Q: What does HSE06 hybrid DFT give for AgTaTeO6 [Imma]?
A: The calculated least direct gap is 3.88 eV.

Task: estimate the r2SCAN meta-GGA result for ZrNi<sub>2</sub>Ge<sub>2</sub> [P4/nmm].
Answer: interband ε2 (3 eV) 17 and interband ε2 (5 eV) 12

Q: What does r2SCAN meta-GGA give for the (10-11) surface of PaSc3Ir3PtSb3Te [R3m] (remark: may be polar)?
A: The surface energy is 1.2 J/m2.

Task: estimate the r2SCAN+rVV10 result for C11H16O3 [C2221].
Answer: bulk over shear modulus 1.68, longitudinal sound speed 4.19 km/s, transverse sound speed 2.41 km/s, mean sound speed 2.68 km/s, Debye temperature 406 K and minimum lattice thermal conductivity 1.3 W/(m K)

Task: estimate the BEEF-vdW result for vuorelainenite (MnV<sub>2</sub>O<sub>4</sub>).
Answer: lattice constant a 8.546 Å
When it is measured, a = 8.522 Å (cubic spinel, 298 K).

Task: estimate the MACE-MPA-0 (machine-learned potential) result for TiCuB [Cmcm] (-0.75% biaxial strain in the (001) plane).
Answer: lowest optical phonon at the zone centre (negative if imaginary) 141.0 cm⁻¹

Q: What does r2SCAN with HSE06 band edges give for the 3C-SiC(110)/Nb<sub>3</sub>Sb interface (remark: this method failed its lab check)?
A: The electron barrier is 0.46 eV and the hole barrier is 1.76 eV.

Task: estimate the HSE06 hybrid DFT result for CaYNiO<sub>4</sub> [I4mm].
Answer: calculated gap of one spin 3.52 eV

Q: What does HSE06 hybrid DFT give for PdPt<sub>2</sub>AuO<sub>6</sub> [Cmmm]?
A: The sizes of the largest moments within atomic spheres (Au) is 0.53 μB and the sizes of the largest moments within atomic spheres (O) is 0.19 μB.

Task: estimate the r2SCAN meta-GGA result for KCaVO<sub>4</sub> [Cmcm].
Answer: electron density of states mass 2.1 m_e, effective density of conduction states at 300 K 7.5e+19 per cm³, distance to the next conduction band 0.06 eV, hole mass 2.3 m_e, hole density of states mass 5.2 m_e and effective density of valence states at 300 K 3e+20 per cm³

Q: What does HSE06 hybrid DFT give for NbV3O8 [P2/m] (remark: the magnetic order is undecided)?
A: The largest atomic moment is 1.48 μB, the magnetisation is 0.37 T and the lead of parallel spins over the best other order is 0.0 meV per magnetic atom.

Q: What does r2SCAN meta-GGA give for CaPtAg [Imma]?
A: The elastic constant (C44) is 52.9 GPa, the elastic constant (C55) is 50.8 GPa and the elastic constant (C66) is 29.1 GPa.